r2SCAN with HSE06 band edges predicts that a lithium-on-magnesium substitution (Li_Mg) in rhombohedral PtMgSr₃O₆ [R-3c] (remark: further charges may be stable) has a no-phonon line energy for electron trapping by the defect in charge state 0 of 3.51 eV, a dFC (electron capture, initial charge state 0) of 0.67 eV, a mean energy of the phonons coupled to electron capture by a center of charge 0 of 68 meV, a HR factor S, lower limit (e⁻ capture, charge state 0) of 9.9, a classical NMP barrier (e⁻ capture, initial charge state 0) of 3.00 eV and an Eem (radiative e⁻ capture, initial charge 0) of 2.84 eV. r²SCAN predicts that orthorhombic Cu₆ZrSc [Pmm2] has an E_form of -0.16 eV atom⁻¹. HSE06 with spin–orbit coupling predicts that n-type conduction in orthorhombic AlInS₃ [Cmc2₁] has an absolute Seebeck coefficient S(T = 600 K) at doping level N = 1e+18 cm⁻³ of -579 μV K⁻¹, an absolute Seebeck coefficient S(T = 600 K) at doping level N = 1e+19 cm⁻³ of -382 μV K⁻¹, an absolute Seebeck coefficient S(T = 600 K) at doping level N = 1e+20 cm⁻³ of -198 μV K⁻¹ and an absolute Seebeck coefficient S(T = 600 K) at doping level N = 1e+21 cm⁻³ of -77 μV K⁻¹. r²SCAN predicts that monoclinic Si₂GeC₃ [Cm] ((100) biaxial strain, ε = -1.6%) has a calculated direct band gap of 1.893 eV.